r²SCAN+rVV10 predicts that the (001) surface of Cs2BaIr (space group Cmcm) has a γ_surf of 0.2 J m-2.
r2SCAN predicts that the Cd 3d photoelectron line of CdGeP₂ chalcopyrite (reference: cadmium, in space group 194) has a BE relative to the VBM of 404.49 eV, a core-electron binding energy shift (ΔCEBE) of -0.71 eV, an initial-state shift of -1.26 eV and a core-level shift due to final-state effects of 0.55 eV.
r2SCAN gives PtBeSi (space group Pnma) a Pt 5d partial density of states at the Fermi level per eV per Pt atom of 0.13 and a Si 3p partial density of states at the Fermi level per eV per Si atom of 0.12.
r2SCAN gives Mg₂ZrRh₄Sn (space group P4/mmm) a formation energy of -0.8 eV atom⁻¹.
r2SCAN predicts that the ZrRhZn(001) surface (space group Cmcm) (terminated by a half-occupied layer of Zn, with ZrRh beneath) has an outward shift δz of outer Zn atoms with respect to mid-slab of -0.15 Å.
r²SCAN+rVV10 predicts that PbTmInCl₆ (space group P3̄1c) (remark: 4f levels left out) has an E_hull of 48 meV atom⁻¹, a ρ of 4.11 g/cc and a ΔEf with SOC of -1.841 eV atom⁻¹.
r2SCAN predicts that Ba₃Ga₄Ge₂ (space group C2/m) has an average QTAIM charge of Ba of 1.22 e, an average QTAIM charge of Ga of -0.43 e and an average QTAIM charge of Ge of -0.97 e.
PBEsol gives TaNb2Ru8Co (space group Cm) (-1.5% biaxial strain in the (001) plane) a cell volume per atom of 14 Å3/atom.
r2SCAN predicts that Cr₃NiB₃ (space group Cmcm) has an electric field gradient (EFG) Vzz at nickel nuclei of -1.95 ×10²¹ V/m², a quadrupole asymmetry parameter for nickel of 0.53, an absolute value of the nuclear quadrupole coupling constant of nickel of 7.66 MHz and a highest zero-field quadrupole resonance frequency of the Ni nuclei of 4.00 MHz.
r²SCAN+rVV10 gives CoPt₃O₈ (space group R3̄m) (300 K) a lattice thermal conductivity (kL) of 94 W/(m·K), a lattice thermal conductivity without isotope scattering of 96 W/(m·K), a κph with boundary scattering for 100 nm grains of 32 W/(m·K), a thermal diffusivity due to phonons of 37 mm²/s, an isochoric heat capacity Cv of 2.53 MJ/(m³ K) and a heat-capacity-weighted mean anharmonic linewidth relative to frequency (%) of 0.26.
r²SCAN+rVV10 gives La8CSe4S3 (space group R-3m) a bulk modulus of 80 GPa.
an independent-particle absorption spectrum (r²SCAN, shifted to HSE06's gap) predicts that Tl₄CdNb₂O₈ (space group C2/m) has a calculated optical absorption edge minus bandgap of 0.41 eV, a birefringence (λ = 589 nm) of 0.032 and a n at 589 nm of 2.19.
r2SCAN gives Zr6C3O2 (space group C2/m) an interband ε2 at 0.5 eV of 62, an interband ε2 at 0.75 eV of 51, an interband ε2 at 1 eV of 43, an interband ε2 at 1.25 eV of 31, an interband ε2 at 1.5 eV of 23 and an interband ε2 at 2 eV of 14.
r2SCAN gives ZrPt₂Zn₃ (space group P6/mmm) an electric field gradient (EFG) Vzz at zirconium nuclei of 17.0 ×10²¹ V/m², a quadrupole asymmetry parameter for zirconium of 0.00, an absolute value of the nuclear quadrupole coupling constant of zirconium of 72.3 MHz, a highest zero-field quadrupole resonance frequency of the Zr nuclei of 21.7 MHz, an electric field gradient (EFG) Vzz at zinc nuclei of 7.38 ×10²¹ V/m² and a quadrupole asymmetry parameter for zinc of 0.74.
r2SCAN predicts that Sr2CaGa (space group P4/mmm) has an electronic DOS at the Fermi energy of 0.76 per eV per atom.
r²SCAN+rVV10 gives Fe₂AuAs (space group Pnma) a calculated bandgap energy of 0.0 eV.
r2SCAN predicts that V5WMn4 (space group P4/mmm) has a magnitude of ms(Mn) with SOC of 2.68 μB.
r²SCAN+rVV10 gives ordered CoSeI₀.₅Cl₀.₅ (space group Pmm2) an interlayer sliding barrier of 6.39 meV/Å^2 and a sliding energy barrier (higher value if there are two interlayer gaps) of 6.39 meV/Å^2.
r²SCAN shifted to the HSE06 gap predicts that Ba₂MoO₃F₄ (space group Cc) has an optical absorption edge at 1 μm⁻¹ (direct transitions only) of 4.71 eV, a calculated E_onset − Eg of 0.01 eV, an optical absorption edge at 10 μm⁻¹ (direct transitions only) of 5.11 eV, a linear absorption coefficient (direct transitions, 589 nm) of 0.00 per μm and a maximum theoretical PV efficiency for a 0.5-micrometer-thick absorber (direct absorption only) of 0.0 %.
r2SCAN gives Ti₂CoPd (space group P4/mmm) a cell volume per atom of 15 Å3/atom.
PBEsol predicts that Ti3TaCo4Cu4 (space group Pmm2) has a formation energy of -0.1 eV atom⁻¹.
PBEsol predicts that ordered ZnInAsSe₀.₅S₀.₅ (space group Pm) (sheared by +1.12% between the [100] and [010] axes) has a reflectance at 589 nm of 33.83 %, a n at 589 nm of 3.677, an Im(ñ) at 589 nm of 0.595, a n at 193 nm of 1.593 and an Im(ñ) at 193 nm of 2.203.
r²SCAN+rVV10 predicts that In4GaS6 (space group Cc) has an In 5s partial density of states at the Fermi level per eV per In atom of 0.17, an In 5p partial density of states at the Fermi level per eV per In atom of 0.056, a Ga 4s partial density of states at the Fermi level per eV per Ga atom of 0.002, a Ga 4p partial density of states at the Fermi level per eV per Ga atom of 0.014 and a S 3p partial density of states at the Fermi level per eV per S atom of 0.082.
r2SCAN gives WRe4Al4 (space group I4/mmm) a formation energy of -0.3 eV atom⁻¹.